A scandium dopant on a hafnium site in Hf2Al2Ca2O9 in No. 60 was studied in r2SCAN with HSE06 band edges, where its transition level above valence band (0/-1) equals 1.53 eV and its transition level below conduction band (0/-1) equals 5.31 eV. cubic FeNi3(100) covered by tetragonal yttrium disilicide (001) was studied in r2SCAN+rVV10, where its work of separation equals 4.09 J/m², its shortest distance across equals 2.15 Å and its contact potential equals -0.349 eV. Ni4Sc in No. 12 was studied in r2SCAN, where its mean Bader charge (Sc) equals 1.62 e and its mean Bader charge (Ni) equals -0.40 e. Within r2SCAN, the (1 0 0) face of In2Ba4Te2S5 in No. 127 is found to have a surface energy of 0.46 J/m2. Within r2SCAN+SOC, a neutral yttrium-site vacancy in Ag3Au2Y3 in No. 157 (24-atom supercell, referenced to the pure elements) (remark: doubtful: it includes the strain energy of another functional's geometry) is found to have a defect formation energy of 2.99 eV. Within r2SCAN+rVV10 shifted to the HSE06 gap, HTeO3 in No. 33 is found to have a refractive index at 589 nm (along a) of 1.98, a refractive index at 589 nm (along b) of 2.09 and a refractive index at 589 nm (along c) of 1.99. TaAs2 in C2/m (+1.5% uniaxial strain along [010]) was studied in PET-OMAD-S (machine-learned potential), where its volume equals 17.8 Å³/atom. Ge2ON2 in No. 36 was studied in r2SCAN+rVV10, where its energy of formation equals -0.70 eV/atom. A carbon dopant on an antimony site in GaPt2Zr2Sb in No. 122 (in the growth regime where the defect forms most readily) was studied in r2SCAN with HSE06 band edges, where its formation energy with Fermi level in mid gap equals 5.05 eV. The (1 1 0) face of GaZnIrTi in No. 216 (film 10.8 angstroms in thickness) was studied in WC, where its work function equals 4.49 eV. Al2FeTeO8 in No. 65 (300 K) was studied in r2SCAN+U, where its frequency below which heat is carried (50%) equals 117 cm-1 and its frequency below which heat is carried (90%) equals 335 cm-1. Within r2SCAN, ZrSmF7 in No. 4 is found to have an electron Frohlich coupling of 10.4, a hole Frohlich coupling of 25.8 and a mean longitudinal polar phonon of 51 meV. the tetragonal KInTe2(110)/hexagonal molybdenum ditelluride (0001) heterojunction was studied in r2SCAN+rVV10 with HSE06 band edges, where its valence offset (film less substrate) equals 0.824 eV and its conduction offset (film less substrate) equals 1.23 eV. Within PBEsol+DMFT at 600 K with a fixed double counting, Ni15Co8B6 in No. 225 (double counting: fixed, bands: pbesol, kelvin: 600) is found to have a magnetic ions' share of the states at the poorer edge of the gap by DMFT, taken as 0 if there is no gap or a wide band sets it of 0.00 %. Co2ScB2 in No. 139 was studied in r2SCAN, where its permittivity at 633 nm (ε1) equals 0.59 and its permittivity at 633 nm (ε2) equals 21. Within r2SCAN shifted to the HSE06 gap, Cs2SeOF4 in Cmcm is found to have an onset of direct absorption at 1 per μm of 6.79 eV, a calculated onset above band gap of 0.06 eV, an onset of direct absorption at 10 per μm of 6.84 eV, a direct absorption at 589 nm of 0.00 per μm and an efficiency of an ideal solar cell 0.5 μm thick by direct absorption of 0.0 %. Ga3Au2Mg in No. 71 was studied in r2SCAN, where its interband ε2 (3 eV) equals 14 and its interband ε2 (5 eV) equals 4.0. Nb2B in No. 140 was studied in PBEsol+DMFT at 600 K with a fixed double counting, where its magnetic ions' share of the states at the poorer edge of the gap by DMFT, taken as 0 if there is no gap or a wide band sets it equals 0.00 %. Within r2SCAN+U, Mo2O3 in No. 70 is found to have a volume of 12.9 Å³/atom. Within r2SCAN, Zn8Mg3La3 in No. 71 is found to have an electrons per atom (filled shells, La 5d) of 3.1, a band centre from the Fermi level (filled shells, La 5d) of -1.80 eV, an electrons per atom (filled shells, La 4f) of 0.2, a band centre from the Fermi level (filled shells, La 4f) of -1.16 eV, an electrons per atom (filled shells, Zn 3d) of 10 and a band centre from the Fermi level (filled shells, Zn 3d) of -7.26 eV. Within r2SCAN, BiSm2O2 in No. 139 is found to have an absorption of a small sphere in water (400 to 700 nm) of 23 μm²/μm³ and an absorption of a small sphere in water (700 to 1350 nm) of 6.7 μm²/μm³. An oxygen-site vacancy in NbO5As in No. 85 (2c position, (x, y, z) = (0.25, 0.25, 0.73), growth chemical potentials minimizing the defect's E_form) was studied in r2SCAN with HSE06 band edges (remark: further charges may be stable), where its formation energy with Fermi level in mid gap equals 0.48 eV. Within r2SCAN + spin-orbit coupling, negative charge carriers (e⁻) in Li2B4O7 in No. 110 is found to have a highest power factor over relaxation time (300 K) of 3.5 ×10¹⁰ W/(m K² s), a highest power factor over relaxation time (600 K) of 9.3 ×10¹⁰ W/(m K² s) and a highest power factor over relaxation time (900 K) of 17 ×10¹⁰ W/(m K² s). Within rev-vdW-DF2, MoVS2Se2 in No. 12 is found to have an energy of formation of -0.75 eV/atom.